Calculated properties

r2SCAN+rVV10 gives FeLiO4Ti in Imma a cell volume V (28 atoms) of 291.2 Å³.

r²SCAN gives B2FeMnY in I-4m2 a cell volume V of 123.3 Å³, a number of formula units Z of 2 and a volume per atom of 12.33 Å³.

rigid-ion Morse (force field) gives GeO8Si3 in P-4 (remark: doubtful) a cell volume V of 215.1 Å³, a number of formula units Z of 1 and a volume per atom of 17.93 Å³.

PBE predicts that Pb4SSeTe2 in Fmmm has a cell volume V of 2045 Å³ and a number of formula units Z of 8.

AM05 gives CaI3In in R3m a cell volume V (hexagonal axes) of 714.2 Å³, a number of formula units Z of 3 and a volume per atom of 47.62 Å³.

HSE06 predicts that Ca2PoTe in P4/mmm has a cell volume V of 134.9 Å³, a number of formula units Z of 1 and a volume per atom of 33.71 Å³.

MEAM (force field) predicts that fcc Pd has a cell volume V (4 atoms) of 58.82 Å³.

LDA gives NiAs-type NbS in P63/mmc a cell volume V (4 atoms) of 59.12 Å³.

PET-OMAD-S (machine-learned potential) gives MgTe2 in P63/mmc a cell volume V of 192.3 Å³ and a number of atoms in the cell of 6.

r²SCAN gives Au4Ge2U in Cmmm a cell volume V of 272.3 Å³ and a number of formula units Z of 2.

MACE-MPA-0 (machine-learned potential) gives AlGa2LuO6 in R-3 a cell volume V (hexagonal axes) of 328.7 Å³ and a number of atoms in the cell of 30.

PBEsol gives MoAl4 in I4/m a cell volume V (10 atoms) of 150.6 Å³.